Computed values

r2SCAN predicts that rock-salt rubidium hydride has a hole conductivity effective mass (directional harmonic mean) of 0.990 mₑ.

r2SCAN gives CoRbAs3O9 [P1, #1] a largest single-site spin moment (m_max) of 2.720 Bohr magnetons.

r²SCAN+rVV10 with independent particles and G0W0's gap, at 1064 nm gives La2CaGeCl4 [R-3m, #166] a refractive-index anisotropy Δn at 1064 nm (when below the direct energy gap) of 0.612 and a n at 1064 nm (for ħω < direct Eg) of 3.02.

HSE06 gives LaPTe [Cmmm, #65] a total magnetic moment per atom of 0.00 μB per atom.

r²SCAN+rVV10 gives a (112)-oriented surface of In3Zr [I4/mmm, #139] an E_surf of 1.24 J m⁻².

r2SCAN gives BiInS2 [R-3m] a formation enthalpy of -0.40 eV per atom.

the Bethe-Salpeter equation (on r²SCAN's bands) predicts that MgK2H4 [I4/mmm, #139] has a S1 exciton binding energy (BSE) of 0.851 eV, a first bright exciton energy above S1 of 111 meV, a splitting between the lowest singlet and the first non-dark singlet of 111 meV, a first bright exciton's total oscillator strength of 5.77 per nm³, a lowest bright exciton oscillator strength for optimally polarised light of 17.3 per nm³ and an E(S1) − E(T1) of 376.0 meV.

r2SCAN gives SnInF3 [P2_12_12_1, #19] a formation enthalpy of -2.17 eV per atom.